Calculated properties

Formula; Symmetry; Theory; Remark; Result
hexagonal ScCuSn; P6_3mc; r2SCAN+rVV10; -; "conventional cell volume 113.0 Å³; number of atoms in the cell 6"
orthorhombic CeHf2O6; Pca2_1; r2SCAN meta-GGA; -; conventional cell volume (Z = 4) 432.0 Å³
monoclinic K2PbSnO3; C2; DFT (PBEsol); -; "conventional cell volume 584.9 Å³; number of formula units Z 4"
hexagonal Mo3ReS8; P-6m2; GFN1-xTB (tight binding); doubtful: it relaxed to a cell whose proportions differ from the given one's by over 8%; "conventional cell volume (Z = 1) 213.0 Å³; volume per atom 17.75 Å³"
trigonal In3AlGa2N6; P31m; r2SCAN meta-GGA; -; "conventional cell volume (Z = 1) 159.2 Å³; volume per atom 13.27 Å³"
trigonal SrMnWO6; P312; r2SCAN meta-GGA; -; "conventional cell volume 119.6 Å³; number of atoms in the cell 9"
cubic ScWTc2; Fm-3m; r2SCAN meta-GGA; -; conventional cell volume (16 atoms) 249.8 Å³
orthorhombic InGa3As4; Amm2; r2SCAN meta-GGA; -; "conventional cell volume 386.6 Å³; number of formula units Z 2"
orthorhombic KIr4Ge2; Cmmm; r2SCAN meta-GGA; -; "conventional cell volume 241.4 Å³; number of atoms in the cell 14; volume per atom 17.24 Å³"
tetragonal KHBr2; I4/mcm; SCAN; -; "conventional cell volume 435.3 Å³; number of atoms in the cell 16; volume per atom 27.20 Å³"
tetragonal MnNiRh14; P4/mmm; r2SCAN meta-GGA; -; "conventional cell volume 217.3 Å³; number of atoms in the cell 16"
monoclinic Y3Pd2Zn4; C2/m; r2SCAN meta-GGA; -; conventional cell volume (18 atoms) 357.1 Å³
monoclinic Sr3Ca3Zn2; P2/m; DFT (PBEsol); -; "conventional cell volume 567.9 Å³; number of formula units Z 2"
full-Heusler Co2MnGa; -; r2SCAN+rVV10; -; conventional cell volume (16 atoms) 181.1 Å³
trigonal Sc2HfRh2; P-3m1; DFT (PBEsol); -; "conventional cell volume 96.13 Å³; number of formula units Z 1"
tetragonal Zr3TiO8; I-42m; HSE06 hybrid DFT; -; "conventional cell volume 263.3 Å³; number of formula units Z 2"
cubic BaCaLuAsO6; F-43m; DFT (PBE); -; conventional cell volume (Z = 4) 526.2 Å³
hexagonal Hf4AgC2S; P-6m2; r2SCAN meta-GGA; -; conventional cell volume (Z = 1) 126.6 Å³
NaLiMgTe2; I-4m2; r2SCAN meta-GGA; -; conventional cell volume (Z = 2) 291.2 Å³
NbP; P63/mmc; WC; -; "conventional cell volume 76.00 Å³; number of atoms in the cell 4; volume per atom 19.00 Å³"
orthorhombic Cs2PdTe2; Pbam; r2SCAN meta-GGA; -; "conventional cell volume 385.3 Å³; number of formula units Z 2; volume per atom 38.53 Å³"
B20 manganese monosilicide; -; DFT (PBEsol); -; "conventional cell volume 89.36 Å³; number of formula units Z 4; volume per atom 11.17 Å³"
CoAgAl2; P4/mmm; PET-OMat-S (machine-learned potential); -; conventional cell volume (4 atoms) 56.44 Å³
tetragonal nickel monoxide; P4/nmm; DFT-LDA; -; "conventional cell volume 38.14 Å³; number of formula units Z 2; volume per atom 9.535 Å³"
monoclinic K3Cu2NpCl9; C2/m; r2SCAN+rVV10; -; conventional cell volume (Z = 2) 777.6 Å³
rhombohedral CrWCl6; R3; r2SCAN+U+rVV10; -; "conventional cell volume (hexagonal axes, Z = 3) 561.8 Å³; volume per atom 23.41 Å³"
brucite magnesium dihydroxide; P-3m1; HSEsol; -; "conventional cell volume 38.80 Å³; number of formula units Z 1"
hexagonal URh3B2; P6/mmm; DFT (PBE); -; "conventional cell volume 79.32 Å³; number of formula units Z 1"
monoclinic CsRbK2Au2Bi2; Pm; mBEEF; -; conventional cell volume (8 atoms) 325.5 Å³
MgCdSe2; P3m1; PET-OMAD-S (machine-learned potential); -; "conventional cell volume (4 atoms) 108.7 Å³; volume per atom 27.17 Å³"
orthorhombic Ba3Al2Si2; Immm; r2SCAN meta-GGA; -; conventional cell volume (14 atoms) 441.7 Å³
monoclinic Pb6STe5; C2/m; DFT (PBEsol); -; conventional cell volume (Z = 2) 763.4 Å³